lithium tantalum sulfide (Li<sub>3</sub>TaS<sub>4</sub>) [P-43m] by HSE06+BSE → ground-state direct-exciton binding energy 1.897 eV, energy of the first bright exciton 2.649 eV
Cs2ThI6 [Fm-3m, No. 225] by HSE06+BSE (remark: doubtful) → ground-state direct-exciton binding energy 1.110 eV, energy of the first bright exciton 3.110 eV, index of refraction n at a wavelength of 589 nm accounting for electron-hole attraction 2.190
Ca2Si3GeO10 [P-1] by HSE06+BSE → ground-state direct-exciton binding energy 0.888 eV, index of refraction n at a wavelength of 589 nm accounting for electron-hole attraction 1.850
SiGeO<sub>4</sub> [P1], biaxially strained by -0.5% in the (100) plane by HSE06+BSE → ground-state direct-exciton binding energy 1.165 eV, energy of the first bright exciton 5.440 eV, index of refraction n at a wavelength of 589 nm accounting for electron-hole attraction 1.711
potassium titanium fluoride (KTiF<sub>5</sub>) [Immm] by HSE06+BSE → ground-state direct-exciton binding energy 3.824 eV, energy of the first bright exciton 3.679 eV
bromoform (CHBr<sub>3</sub>) [P6<sub>3</sub>] by HSE06+BSE → ground-state direct-exciton binding energy 2.082 eV, energy of the first bright exciton 3.399 eV, index of refraction n at a wavelength of 589 nm accounting for electron-hole attraction 1.990
zircon-type ScVO<sub>4</sub> [I4<sub>1</sub>/amd], at 6 GPa by HSE06+BSE → ground-state direct-exciton binding energy 0.447 eV, index of refraction n at a wavelength of 589 nm accounting for electron-hole attraction 2.304
CdCl2 [I-42d] by HSE06+BSE → ground-state direct-exciton binding energy 0.602 eV, energy of the first bright exciton 3.742 eV, index of refraction n at a wavelength of 589 nm accounting for electron-hole attraction 1.951 [lab value: CdCl2 (R-3m): exciton binding energy = 0.5 eV, refractive index = 1.85 (at 589 nm, middle principal value)]
MgSnP<sub>2</sub>O<sub>8</sub> [C2/m], biaxially strained by -0.5% in the (010) plane by HSE06+BSE → ground-state direct-exciton binding energy 0.707 eV, index of refraction n at a wavelength of 589 nm accounting for electron-hole attraction 1.790
AlSbF6 [C2/m] by HSE06+BSE → ground-state direct-exciton binding energy 1.240 eV, energy of the first bright exciton 4.851 eV, index of refraction n at a wavelength of 589 nm accounting for electron-hole attraction 1.677
zirconium tin oxide (ZrSnO<sub>4</sub>) [C2/c] by HSE06+BSE → ground-state direct-exciton binding energy 0.561 eV, energy of the first bright exciton 4.615 eV, index of refraction n at a wavelength of 589 nm accounting for electron-hole attraction 2.185